Computed values

Pt2Ag5Au5 in Pmmm, 1 + 1 superlattice by r2SCAN meta-GGA => mean interatomic distance between gold and its 12 nearest neighbouring atoms 2.891 Å